First-principles data

Ni2ScSbO6 (R3, #146); r2SCAN+U; root mean square atomic displacement (O, ∥ c, 298 K): 0.072 angstrom; square root of the mean-square displacement (MSD) of O along an axis normal to c at 298 K: 0.068 angstrom
Na3Mg2P5O16 (P2/c, #13); r2SCAN; r.m.s. amplitude of vibration of phosphorus parallel to the a axis at 298 K: 0.077 angstrom; rms displacement u_rms of P along [010] at T = 298 K: 0.079 angstrom; root mean square atomic displacement (P, ∥ c, 298 K): 0.078 angstrom; r.m.s. amplitude of vibration of oxygen parallel to the a axis at 298 K: 0.104 angstrom; rms displacement u_rms of O along [010] at T = 298 K: 0.107 angstrom; root mean square atomic displacement (O, ∥ c, 298 K): 0.101 angstrom
SrZn2Ti2O7 (Imm2); r2SCAN; r.m.s. amplitude of vibration of titanium parallel to the a axis at 298 K: 0.068 angstrom; rms displacement u_rms of Ti along [010] at T = 298 K: 0.069 angstrom; root mean square atomic displacement (Ti, ∥ c, 298 K): 0.081 angstrom; r.m.s. amplitude of vibration of oxygen parallel to the a axis at 298 K: 0.088 angstrom; rms displacement u_rms of O along [010] at T = 298 K: 0.090 angstrom; root mean square atomic displacement (O, ∥ c, 298 K): 0.102 angstrom
rhombohedral chromium(III) bromide; r2SCAN+U+rVV10; root mean square atomic displacement (Cr, ∥ c, 298 K): 0.122 angstrom; square root of the mean-square displacement (MSD) of Cr along an axis normal to c at 298 K: 0.098 angstrom; root mean square atomic displacement (Br, ∥ c, 298 K): 0.133 angstrom; square root of the mean-square displacement (MSD) of Br along an axis normal to c at 298 K: 0.118 angstrom
tetragonal thallium monoselenide (I4/mcm, #140); r2SCAN+rVV10; root mean square atomic displacement (Tl, ∥ c, 298 K): 0.162 angstrom; square root of the mean-square displacement (MSD) of Tl along an axis normal to c at 298 K: 0.207 angstrom; root mean square atomic displacement (Se, ∥ c, 298 K): 0.138 angstrom; square root of the mean-square displacement (MSD) of Se along an axis normal to c at 298 K: 0.164 angstrom
CuFeF6 (R-3); r2SCAN+U; root mean square atomic displacement (Cu, ∥ c, 298 K): 0.069 angstrom; square root of the mean-square displacement (MSD) of Cu along an axis normal to c at 298 K: 0.073 angstrom; root mean square atomic displacement (Fe, ∥ c, 298 K): 0.071 angstrom; square root of the mean-square displacement (MSD) of Fe along an axis normal to c at 298 K: 0.076 angstrom; root mean square atomic displacement (F, ∥ c, 298 K): 0.106 angstrom; square root of the mean-square displacement (MSD) of F along an axis normal to c at 298 K: 0.103 angstrom
CaV2O4 (C222_1, #20); r2SCAN+U; r.m.s. amplitude of vibration of oxygen parallel to the a axis at 298 K: 0.067 angstrom; rms displacement u_rms of O along [010] at T = 298 K: 0.069 angstrom; root mean square atomic displacement (O, ∥ c, 298 K): 0.069 angstrom
SnVO4 (Cmmm, #65); r2SCAN+U; r.m.s. amplitude of vibration of oxygen parallel to the a axis at 298 K: 0.072 angstrom; rms displacement u_rms of O along [010] at T = 298 K: 0.075 angstrom; root mean square atomic displacement (O, ∥ c, 298 K): 0.064 angstrom
cryolite-type trisodium hexahydroaluminate; r2SCAN; r.m.s. amplitude of vibration of hydrogen parallel to the a axis at 298 K: 0.178 angstrom; rms displacement u_rms of H along [010] at T = 298 K: 0.178 angstrom; root mean square atomic displacement (H, ∥ c, 298 K): 0.182 angstrom
SrNiC2 (Amm2); r2SCAN; r.m.s. amplitude of vibration of carbon parallel to the a axis at 298 K: 0.092 angstrom; rms displacement u_rms of C along [010] at T = 298 K: 0.064 angstrom; root mean square atomic displacement (C, ∥ c, 298 K): 0.074 angstrom
Ba2MnO3 (C2/c, #15); r2SCAN+U; r.m.s. amplitude of vibration of oxygen parallel to the a axis at 298 K: 0.117 angstrom; rms displacement u_rms of O along [010] at T = 298 K: 0.101 angstrom; root mean square atomic displacement (O, ∥ c, 298 K): 0.101 angstrom
open-framework silicon (Si24); r2SCAN; r.m.s. amplitude of vibration of silicon parallel to the a axis at 298 K: 0.082 angstrom; rms displacement u_rms of Si along [010] at T = 298 K: 0.081 angstrom; root mean square atomic displacement (Si, ∥ c, 298 K): 0.078 angstrom
Sr2MnS3 (Pnma, #62); r2SCAN; r.m.s. amplitude of vibration of sulfur parallel to the a axis at 298 K: 0.099 angstrom; rms displacement u_rms of S along [010] at T = 298 K: 0.096 angstrom; root mean square atomic displacement (S, ∥ c, 298 K): 0.100 angstrom
triclinic potassium gadolinium molybdate; r2SCAN; r.m.s. amplitude of vibration of potassium parallel to the a axis at 298 K: 0.143 angstrom; rms displacement u_rms of K along [010] at T = 298 K: 0.117 angstrom; root mean square atomic displacement (K, ∥ c, 298 K): 0.117 angstrom; r.m.s. amplitude of vibration of gadolinium parallel to the a axis at 298 K: 0.081 angstrom; rms displacement u_rms of Gd along [010] at T = 298 K: 0.080 angstrom; root mean square atomic displacement (Gd, ∥ c, 298 K): 0.090 angstrom
CsGaS3 (P2_1/c, #14); r2SCAN+rVV10; r.m.s. amplitude of vibration of cesium parallel to the a axis at 298 K: 0.174 angstrom; rms displacement u_rms of Cs along [010] at T = 298 K: 0.164 angstrom; root mean square atomic displacement (Cs, ∥ c, 298 K): 0.214 angstrom; r.m.s. amplitude of vibration of gallium parallel to the a axis at 298 K: 0.144 angstrom; rms displacement u_rms of Ga along [010] at T = 298 K: 0.133 angstrom; root mean square atomic displacement (Ga, ∥ c, 298 K): 0.123 angstrom
alpha-potassium ditelluride; r2SCAN+rVV10; root mean square atomic displacement (K, ∥ c, 298 K): 0.180 angstrom; square root of the mean-square displacement (MSD) of K along an axis normal to c at 298 K: 0.167 angstrom; root mean square atomic displacement (Te, ∥ c, 298 K): 0.137 angstrom; square root of the mean-square displacement (MSD) of Te along an axis normal to c at 298 K: 0.185 angstrom